{"compound": "TaTi₄S₇Se₃", "space_group": "P3m1", "method": "MS0", "remark": "doubtful: it includes the strain energy of another functional's geometry", "ΔH_f [eV atom⁻¹]": -1.26}
{"compound": "Bi₂PdAuO₆", "space_group": "P2₁/c", "method": "HSE06", "magnitude of the largest Pd magnetic moment within atomic spheres [μB]": 0.54, "magnitude of the largest O magnetic moment within atomic spheres [μB]": 0.11}
{"compound": "YPt₃Al₅", "space_group": "Pnma", "method": "r²SCAN", "bulk resistivity times mean free path along the axis where the product is largest [×10⁻¹⁶ Ω m²]": 37.3}
{"compound": "EuHgSnS₄", "space_group": "Ama2", "method": "PBEsol+U", "maximum longitudinal piezoelectric stress coefficient [C m⁻²]": 0.33, "largest longitudinal piezoelectric charge coefficient [pC/N]": 6.6, "maximum piezoelectric strain constant in shear [pC/N]": 10.5, "absolute value of the hydrostatic piezoelectric modulus d_h [pC/N]": 4.8, "highest longitudinal piezoelectric coefficient g [mV m/N]": 46.6, "max. coupling kt² [%]": 1.1}
{"compound": "BaSrBiSbO₆", "space_group": "F-43m", "method": "AM05", "volume per atom [Å^3/atom]": 15.6}
{"compound": "Mg₇IrPt₂", "space_group": "P3m1", "method": "r²SCAN", "average net Bader charge per Mg atom [e]": 1.52, "average net Bader charge per Ir atom [e]": -4.00, "average net Bader charge per Pt atom [e]": -3.32}
{"compound": "Fm-3m YP(100)/Pca2₁ Bi₂MoO₆(110) junction", "method": "r2SCAN+rVV10", "remark": "this method failed a lab check: work of separation", "work of separation per unit area [J m-2]": 0.87}
{"compound": "Rb₂NaCeCl₆", "space_group": "Fm-3m", "method": "r2SCAN+U", "energy above the hull (EAH) [meV per atom]": 46, "ρ [g/cm³]": 2.83}
{"compound": "BaYAuS₃", "space_group": "Cmcm", "method": "r²SCAN", "shear elastic modulus [GPa]": 28.7, "elastic modulus (E) [GPa]": 73.4, "negative ratio of transverse to axial strain": 0.28, "ρ [g/cm³]": 5.92, "K [GPa]": 54.6, "elastic anisotropy (universal index)": 0.74}
{"compound": "La₆Ge₂AsS₃", "space_group": "C2/m", "method": "r2SCAN+rVV10", "average Bader volume of La [Å^3]": 23.2, "average Bader volume of Ge [Å^3]": 35.4, "average Bader volume of As [Å^3]": 34.5, "average Bader volume of S [Å^3]": 30.3}
{"compound": "Ta₄Pd₄AgAu₃", "space_group": "C2", "system": "using the V₄Pd₄AgAu₃ cell parameters", "method": "r²SCAN", "electronic density of states near the Fermi level (within about 0.4 eV) [states/eV per atom]": 0.399}
{"compound": "MgAgAu₂", "space_group": "I4/mmm", "method": "PBEsol with spin–orbit coupling", "high-energy cut-off of the phonon spectrum [meV]": 29}
{"compound": "lunar caustic", "space_group": "R3m", "method": "r²SCAN", "calculated minimum direct band gap [eV]": 2.77}
{"compound": "6H-SiC(0001) with a HfN overlayer", "method": "r²SCAN", "interfacial energy per unit area (γ_int) [J m-2]": 0.72}
{"compound": "A15 V₃Sn", "system": "+0.5% isotropic strain within the (001) plane", "method": "PBEsol", "lowest zone-centre optic mode frequency (negative when imaginary) [1/cm]": 90.31}
{"compound": "Pd₈Ge₂Bi", "space_group": "C2/m", "method": "r²SCAN", "imaginary part of the dielectric constant due to interband transitions at 3 eV": 11, "imaginary part of the dielectric constant due to interband transitions at 5 eV": 6.3}
{"compound": "Cu₂MgGeSe₄", "space_group": "I-42m", "method": "r2SCAN with spin–orbit coupling", "remark": "The undoped crystal's own electrons and holes change the coefficient by 10 μV/K or more up to 10¹⁸ per cm³ at 600 K and up to 10¹⁹ at 900 K, and the second set's often at heavier doping and lower temperature too. Those values, of which some even have their sign reversed, hang on the gap, and on giving electrons and holes the same relaxation time. r2SCAN usually makes a gap too narrow. HSE06 gives these bands a gap of 1.15 eV", "intrinsic electron or hole concentration at room temperature [cm^-3]": 1.2e+15, "intrinsic electron or hole concentration at 600 K [cm^-3]": 3e+17, "intrinsic electron or hole concentration at 900 K [cm^-3]": 3.1e+18}
{"compound": "Y₂Au₂Al", "space_group": "P4/mbm", "method": "r²SCAN", "ħω_p (intraband, unscreened) [eV]": 4.44, "lowest unscreened intraband plasma energy over electric-field directions [eV]": 3.82, "lowest plasmon energy [eV]": 11.16, "Q_LSP (−ε′/ε″) at 633 nm": 0.81, "absorptance averaged over the solar spectrum in the opaque limit [%]": 37, "visible light transmittance of a 10 nm film [%]": 36}
{"compound": "dibarium trisilicate", "space_group": "P2₁/c", "system": "valence-band holes", "method": "HSE06 with spin–orbit coupling", "remark": "The holes are so heavy that they may hop rather than move in bands, which the calculation assumes", "absolute Seebeck coefficient S(T = 600 K) at doping level N = 1e+18 cm⁻³ [μV/K]": 790, "absolute Seebeck coefficient S(T = 600 K) at doping level N = 1e+19 cm⁻³ [μV/K]": 592, "absolute Seebeck coefficient S(T = 600 K) at doping level N = 1e+20 cm⁻³ [μV/K]": 393, "absolute Seebeck coefficient S(T = 600 K) at doping level N = 1e+21 cm⁻³ [μV/K]": 198}
{"compound": "BaAl2O4", "space_group": "P6322", "system": "neutral Ba vacancy, Ba-rich", "method": "r²SCAN", "formation energy without structural relaxation [eV]": 11.24, "net magnetic moment change Δμ [μB]": 2}
{"compound": "PtRh₂Te₂", "space_group": "Ibam", "method": "r²SCAN", "D(E_F) with spin-orbit interaction [per eV per atom]": 0.32}
{"compound": "P2-sodium cobalt oxide", "space_group": "P6₃/mmc", "method": "r²SCAN", "calculated direct gap E_g,dir [eV]": 1.759}
{"compound": "CuMgVO4", "space_group": "Cmcm", "system": "electrons", "method": "r2SCAN with spin–orbit coupling", "remark": "The undoped crystal's own electrons and holes change the coefficient by 10 μV/K or more up to 10¹⁸ per cm³ at 900 K, and the second set's often at heavier doping and lower temperature too. Those values hang on the gap, and on giving electrons and holes the same relaxation time. r2SCAN usually makes a gap too narrow. HSE06 gives these bands a gap of 2.62 eV; The electrons are so heavy that they may hop rather than move in bands, which the calculation assumes", "absolute Seebeck coefficient S(T = 600 K) at doping level N = 1e+18 cm⁻³ [μV/K]": -820, "absolute Seebeck coefficient S(T = 600 K) at doping level N = 1e+19 cm⁻³ [μV/K]": -622, "absolute Seebeck coefficient S(T = 600 K) at doping level N = 1e+20 cm⁻³ [μV/K]": -423, "absolute Seebeck coefficient S(T = 600 K) at doping level N = 1e+21 cm⁻³ [μV/K]": -228}
{"compound": "indium gallium zinc oxide", "space_group": "P2/m", "system": "zinc–vacancy defect pair (Zn(Ga)–Vac(In)), ordered alloy", "method": "r²SCAN", "remark": "Zn_Ga–v_In(+1) can rearrange into a lower defect; the host may rearrange around Zn_Ga–v_In(+1); a lower state of Zn_Ga–v_In(+1) may be missing; Zn_Ga–v_In can rearrange into a lower defect; the host may rearrange around v_In(0)", "pair binding energy ((Zn(Ga)-Vac(In))[+] from Zn(Ga)[+] + Vac(In)[0], energy cost of separating the pair) [eV]": 0.13}
{"compound": "Ag₃SiS₄", "space_group": "I-42m", "method": "r²SCAN", "average Bader volume of Ag [Å^3]": 21.4, "average Bader volume of Si [Å^3]": 5.8, "average Bader volume of S [Å^3]": 25.9}
{"compound": "ZnCd2Al3Bi3S3", "space_group": "Cm", "method": "PBEsol", "lowest zone-centre optic mode frequency (negative when imaginary) [1/cm]": 38.54}
{"compound": "Nd₂Re₃B₆", "space_group": "C2/c", "method": "r²SCAN", "imaginary part of the dielectric constant due to interband transitions at 3 eV": 16, "imaginary part of the dielectric constant due to interband transitions at 5 eV": 11}
{"compound": "ZrV₆P₄ (10-10)", "space_group": "P-6m2", "system": "terminated by 2 P over V", "method": "r²SCAN", "work function Φ [eV]": 4.92}
{"compound": "P6₃/mmc Tm(0001)/Pbca PdSe₂(001) junction", "method": "r2SCAN+rVV10", "d_min (film–substrate) [angstrom]": 2.64, "interfacial dipole shift [eV]": -1.01}
{"compound": "amorphous SiO2", "system": "W on Si's site, mean over sites", "method": "HSE06", "remark": "this method failed its lab check; a learned potential made the glass; HSE06 spreads holes too much in silica", "defect U_eff, charge state +1 [eV]": 1.96, "defect U_eff, charge state 0 [eV]": 1.99}
{"compound": "MgTaIr₂", "space_group": "I4/mmm", "method": "r²SCAN", "electronic density of states near the Fermi level (within about 0.2 eV) [states/eV per atom]": 0.222, "mean Fermi velocity ⟨v_F⟩ [10⁵ m/s]": 8.026, "Drude ħω_p (rms average over x, y and z) [eV]": 5.027, "ab-plane unscreened plasma frequency [eV]": 1.555, "c-axis unscreened plasma energy [eV]": 8.425, "bulk resistivity × MFP, directional mean [10⁻¹⁶ Ω m²]": 16.22}
{"compound": "Pd₂B", "space_group": "Fm-3m", "expt.": "Pd2B (orthorhombic, Pnnm): density = 9.93 g/cm³ (theoretical density from lattice)", "method": "r²SCAN", "ρ [g/cm³]": 9.84, "cohesive energy (E_coh) [eV atom⁻¹]": 4.95, "electronic density of states at the Fermi level N(E_F) [per eV per atom]": 0.202}